First-principles data

When Tl2BrCl (P4/mmm, No. 123) is calculated with r2SCAN+rVV10, the electrons per atom (filled shells, Tl 6s) is 1.9, the band centre from the valence band top (filled shells, Tl 6s) is -3.90 eV, the electrons per atom (filled shells, Tl 6p) is 0.8, the electrons per atom (filled shells, Br 4p) is 5.3, the band centre from the valence band top (filled shells, Br 4p) is -2.26 eV and the electrons per atom (filled shells, Cl 3p) is 5.5. When FeBa3Ge5O14 (C2, No. 5) is calculated with r2SCAN+U, the electrons per atom (filled shells, Ge 4p) is 1.0, the band centre from the valence band top (filled shells, Ge 4p) is -6.29 eV, the electrons per atom (filled shells, O 2p) is 5.0 and the band centre from the valence band top (filled shells, O 2p) is -4.56 eV. We ran r2SCAN meta-GGA on CuPd4La (P-6m2, No. 187) and found that its electrons per atom (filled shells, La 5d) is 1.9, its band centre from the Fermi level (filled shells, La 5d) is -2.80 eV, its electrons per atom (filled shells, La 4f) is 0.2, its band centre from the Fermi level (filled shells, La 4f) is -2.11 eV, its electrons per atom (filled shells, Pd 4d) is 9.3 and its band centre from the Fermi level (filled shells, Pd 4d) is -2.74 eV. We ran r2SCAN meta-GGA on PdBaGe (P213, No. 198) and found that its electrons per atom (filled shells, Ge 4p) is 3.3 and its band centre from the Fermi level (filled shells, Ge 4p) is -2.22 eV. When CoZnO3 (C2/c, No. 15) is calculated with r2SCAN+U, the electrons per atom (filled shells, Zn 3d) is 9.9, the band centre from the valence band top (filled shells, Zn 3d) is -4.94 eV, the electrons per atom (filled shells, Co 3d) is 6.9, the band centre from the valence band top (filled shells, Co 3d) is -3.78 eV, the electrons per atom (filled shells, O 2p) is 5.0 and the band centre from the valence band top (filled shells, O 2p) is -3.53 eV. We ran r2SCAN meta-GGA on Pd4Cu5Ag (P4/mmm) and found that its electrons per atom (filled shells, Pd 4d) is 9.5, its band centre from the Fermi level (filled shells, Pd 4d) is -2.55 eV, its electrons per atom (filled shells, Cu 3d) is 9.8, its band centre from the Fermi level (filled shells, Cu 3d) is -2.11 eV, its electrons per atom (filled shells, Ag 4d) is 9.8 and its band centre from the Fermi level (filled shells, Ag 4d) is -5.06 eV. When GaCuI2Br2 (P1, No. 1) is calculated with r2SCAN+rVV10, the electrons per atom (filled shells, Cu 3d) is 9.9, the band centre from the valence band top (filled shells, Cu 3d) is -0.78 eV, the electrons per atom (filled shells, Ga 4s) is 1.0, the band centre from the valence band top (filled shells, Ga 4s) is -7.85 eV, the electrons per atom (filled shells, Ga 4p) is 1.7 and the electrons per atom (filled shells, I 5p) is 5.2. We ran r2SCAN meta-GGA on Cr5Mo (Cmmm, No. 65) and found that its electrons per atom (filled shells, Mo 4d) is 5.3, its band centre from the Fermi level (filled shells, Mo 4d) is -2.88 eV, its electrons per atom (filled shells, Cr 3d) is 5.0 and its band centre from the Fermi level (filled shells, Cr 3d) is -2.47 eV. When InFe2Zr2 (Cmmm, No. 65) is calculated with r2SCAN meta-GGA, the electrons per atom (filled shells, In 5p) is 2.4 and the band centre from the Fermi level (filled shells, In 5p) is -2.49 eV. We ran r2SCAN+rVV10 on C6H6N2O (P21/c) and found that its electrons per atom (filled shells, C 2p) is 2.7, its band centre from the valence band top (filled shells, C 2p) is -4.69 eV, its electrons per atom (filled shells, H 1s) is 0.6, its band centre from the valence band top (filled shells, H 1s) is -5.98 eV, its electrons per atom (filled shells, O 2p) is 4.7 and its band centre from the valence band top (filled shells, O 2p) is -2.31 eV. When K2TlInCl4 (P2/m) is calculated with r2SCAN+rVV10, the electrons per atom (filled shells, K 3p) is 6.0, the band centre from the valence band top (filled shells, K 3p) is -12.40 eV, the electrons per atom (filled shells, Tl 6s) is 1.9, the band centre from the valence band top (filled shells, Tl 6s) is -3.58 eV, the electrons per atom (filled shells, Tl 6p) is 0.8 and the electrons per atom (filled shells, In 5s) is 1.9. We ran r2SCAN meta-GGA on Ga4AuCu3Y2 (P-4m2, No. 115) and found that its electrons per atom (filled shells, Y 4d) is 2.1, its band centre from the Fermi level (filled shells, Y 4d) is -2.33 eV, its electrons per atom (filled shells, Cu 3d) is 9.7, its band centre from the Fermi level (filled shells, Cu 3d) is -3.42 eV, its electrons per atom (filled shells, Au 5d) is 9.5 and its band centre from the Fermi level (filled shells, Au 5d) is -5.33 eV. When In2Pd8Y (C2/m, No. 12) is calculated with r2SCAN meta-GGA, the electrons per atom (filled shells, Y 4d) is 1.9, the band centre from the Fermi level (filled shells, Y 4d) is -3.06 eV, the electrons per atom (filled shells, Pd 4d) is 9.4, the band centre from the Fermi level (filled shells, Pd 4d) is -2.74 eV, the electrons per atom (filled shells, In 5s) is 1.1 and the band centre from the Fermi level (filled shells, In 5s) is -6.38 eV. When LiGaMo2O8 (P-1) is calculated with r2SCAN meta-GGA, the electrons per atom (filled shells, Ga 4s) is 0.4, the band centre from the valence band top (filled shells, Ga 4s) is -6.05 eV, the electrons per atom (filled shells, Ga 4p) is 0.7, the band centre from the valence band top (filled shells, Ga 4p) is -4.04 eV, the electrons per atom (filled shells, Mo 4d) is 3.4 and the band centre from the valence band top (filled shells, Mo 4d) is -3.59 eV. We ran r2SCAN meta-GGA on Ca2Sn (P63/mmc) and found that its electrons per atom (filled shells, Sn 5s) is 1.7, its band centre from the Fermi level (filled shells, Sn 5s) is -7.26 eV, its electrons per atom (filled shells, Sn 5p) is 4.4 and its band centre from the Fermi level (filled shells, Sn 5p) is -1.82 eV. When Cu3Au-type Au3Pd is calculated with r2SCAN meta-GGA, the electrons per atom (filled shells, Pd 4d) is 9.5, the band centre from the Fermi level (filled shells, Pd 4d) is -2.01 eV, the electrons per atom (filled shells, Au 5d) is 9.7 and the band centre from the Fermi level (filled shells, Au 5d) is -4.09 eV. When ZnSrBaGe (F-43m, No. 216) is calculated with r2SCAN meta-GGA, the electrons per atom (filled shells, Ba 5p) is 6.0, the band centre from the Fermi level (filled shells, Ba 5p) is -13.83 eV, the electrons per atom (filled shells, Zn 3d) is 10, the band centre from the Fermi level (filled shells, Zn 3d) is -7.60 eV, the electrons per atom (filled shells, Ge 4s) is 1.8 and the band centre from the Fermi level (filled shells, Ge 4s) is -7.55 eV. We ran r2SCAN meta-GGA on Ni2GdP2 (I4/mmm, No. 139) and found that its electrons per atom (filled shells, Gd 5d) is 2.4, its electrons per atom (filled shells, Gd 4f) is 7.1, its band centre from the Fermi level (filled shells, Gd 4f) is -5.22 eV, its electrons per atom (filled shells, Ni 3d) is 8.9, its band centre from the Fermi level (filled shells, Ni 3d) is -2.46 eV and its electrons per atom (filled shells, P 3p) is 3.7. When AlPdMg (Imma, No. 74) is calculated with r2SCAN meta-GGA, the electrons per atom (filled shells, Pd 4d) is 9.4, the band centre from the Fermi level (filled shells, Pd 4d) is -3.68 eV, the electrons per atom (filled shells, Al 3p) is 2.8 and the band centre from the Fermi level (filled shells, Al 3p) is -3.34 eV. When Bi2MgCaSr (Cmc21, No. 36) is calculated with r2SCAN+rVV10, the electrons per atom (filled shells, Bi 6s) is 1.8, the band centre from the valence band top (filled shells, Bi 6s) is -10.64 eV, the electrons per atom (filled shells, Bi 6p) is 4.9 and the band centre from the valence band top (filled shells, Bi 6p) is -2.04 eV. We ran r2SCAN meta-GGA on Rh3La4 (I-43d, No. 220) and found that its electrons per atom (filled shells, La 5d) is 2.1, its band centre from the Fermi level (filled shells, La 5d) is -2.09 eV, its electrons per atom (filled shells, La 4f) is 0.2, its band centre from the Fermi level (filled shells, La 4f) is -1.94 eV, its electrons per atom (filled shells, Rh 4d) is 8.4 and its band centre from the Fermi level (filled shells, Rh 4d) is -2.32 eV. When Zn2FeTaO6 (P21/m) is calculated with r2SCAN+U, the electrons per atom (filled shells, Zn 3d) is 9.9, the band centre from the valence band top (filled shells, Zn 3d) is -4.78 eV, the electrons per atom (filled shells, Fe 3d) is 5.6, the band centre from the valence band top (filled shells, Fe 3d) is -5.66 eV, the electrons per atom (filled shells, Ta 5d) is 2.4 and the band centre from the valence band top (filled shells, Ta 5d) is -4.33 eV. When Mn8TaSc3 (P1, No. 1) is calculated with r2SCAN meta-GGA, the electrons per atom (filled shells, Sc 3d) is 2.0, the band centre from the Fermi level (filled shells, Sc 3d) is -1.58 eV, the electrons per atom (filled shells, Ta 5d) is 4.2, the band centre from the Fermi level (filled shells, Ta 5d) is -1.77 eV, the electrons per atom (filled shells, Mn 3d) is 5.7 and the band centre from the Fermi level (filled shells, Mn 3d) is -2.82 eV. When Li2SnBr6 (R-3) is calculated with r2SCAN+rVV10, the electrons per atom (filled shells, Sn 5s) is 1.2, the band centre from the valence band top (filled shells, Sn 5s) is -7.15 eV, the electrons per atom (filled shells, Sn 5p) is 1.9, the electrons per atom (filled shells, Br 4p) is 5.4 and the band centre from the valence band top (filled shells, Br 4p) is -1.32 eV.